TiHf<sub>3</sub>S<sub>8</sub> (C2/m); DFT (r2SCAN); cell volume V 513.4 Å³; number of formula units Z 2; volume per atom 21.39 Å³
ordered GaTe<sub>0.25</sub>Se<sub>0.375</sub>S<sub>0.375</sub> (P3m1); DFT (LDA); cell volume V (16 atoms) 381.1 Å³
Sn<sub>3</sub>Ag<sub>2</sub>GeAs<sub>6</sub> (P1); DFT-PBEsol; cell volume V 316.3 Å³; number of formula units Z 1
MnCs<sub>2</sub>SiSe<sub>4</sub> (Fddd); r²SCAN+rVV10; cell volume V (Z = 8) 2136 Å³
In5AlSb6 (C222); PET-MAD-S 1.6 (machine-learned potential); cell volume V (24 atoms) 816.0 Å³
montroydite (HgO); HSE06+D3; cell volume V (8 atoms) 137.7 Å³
Hf2S (P63/mmc); PET-OMat-S (machine-learned potential); cell volume V 116.9 Å³; number of formula units Z 2
Ba2SrSeO6 (Fm-3m); DFT (r2SCAN); cell volume V (Z = 4) 590.0 Å³
PH<sub>5</sub>Cl<sub>4</sub> (Cm); r²SCAN+rVV10; cell volume V (20 atoms) 346.2 Å³
P (R-3m); r²SCAN+D3(BJ); cell volume V (hexagonal axes, 24 atoms) 615.1 Å³
V<sub>2</sub>CN (Amm2); SOGGA; cell volume V 222.3 Å³; number of formula units Z 6
NiFeMo (P2<sub>1</sub>/m); DFT-PBE; cell volume V 147.6 Å³; number of formula units Z 4; volume per atom 12.30 Å³
LaSe<sub>3</sub> (Pm-3m); DFT-PBE; cell volume V (4 atoms) 94.68 Å³
AlGaRh<sub>2</sub>V<sub>2</sub> (P-6m2); DFT-PBEsol; cell volume V 80.54 Å³; number of formula units Z 1
Pt<sub>2</sub>Ni<sub>3</sub>Th (P6/mmm); DFT (r2SCAN); cell volume V (Z = 1) 95.52 Å³; volume per atom 15.92 Å³
Sn<sub>2</sub>CuFe<sub>2</sub> (Pmma); DFT (r2SCAN); cell volume V 164.2 Å³; number of atoms in the cell 10; volume per atom 16.42 Å³
Cr<sub>2</sub>SrF<sub>6</sub> (P-31m); PET-OMat-S (machine-learned potential); cell volume V (Z = 1) 141.9 Å³
Ni (Fm-3m); MACE-MPA-0 (machine-learned potential); cell volume V (4 atoms) 43.66 Å³; volume per atom 10.92 Å³
InSe (I4/mcm); r²SCAN+rVV10; cell volume V (16 atoms) 437.4 Å³; volume per atom 27.34 Å³
CrV<sub>2</sub>Ti (F-43m); DFT-PBE; cell volume V (Z = 4) 219.7 Å³; volume per atom 13.73 Å³
InAu<sub>2</sub>Mg<sub>4</sub> (R-3m); MACE-MPA-0 (machine-learned potential); cell volume V (hexagonal axes, 21 atoms) 436.5 Å³
Zn<sub>2</sub>PdZr<sub>3</sub> (P4/mmm); MACE-MPA-0 (machine-learned potential); cell volume V 111.4 Å³; number of atoms in the cell 6
Lu3NiPd2Pb3 (P-6); hybrid DFT (HSE06); cell volume V (9 atoms) 192.4 Å³
GaAl2B2P4N (Imm2); PET-MAD-S 1.6 (machine-learned potential); cell volume V 293.6 Å³; number of formula units Z 2
PF3 (P213); HSE06+D3; cell volume V (Z = 4) 304.8 Å³
ordered Ga<sub>0.2</sub>Al<sub>0.8</sub>As<sub>0.6</sub>Sb<sub>0.4</sub> (R3m); DFT-PBE; cell volume V (hexagonal axes) 782.9 Å³; number of atoms in the cell 30
pyrite-type MgTe<sub>2</sub>; DFT-PBE; cell volume V (Z = 4) 359.6 Å³; volume per atom 29.97 Å³
Mn<sub>3</sub>W<sub>4</sub> (R-3m); DFT (r2SCAN) (remark: doubtful); cell volume V (hexagonal axes) 311.9 Å³; number of formula units Z 3; volume per atom 14.85 Å³
Cd4Se3Te (R3m); HISS+SOC; cell volume V (hexagonal axes) 719.0 Å³; number of atoms in the cell 24; volume per atom 29.96 Å³
tetragonal SrC2 (I4/mmm); DFT (r2SCAN); cell volume V 114.8 Å³; number of formula units Z 2
Al<sub>4</sub>Ni<sub>4</sub>Fe<sub>4</sub>Nd (I4/mmm); DFT-PBE; cell volume V 355.4 Å³; number of atoms in the cell 26
SrGe<sub>2</sub>Te<sub>3</sub> (P-3m1); r²SCAN+rVV10; cell volume V 179.4 Å³; number of atoms in the cell 6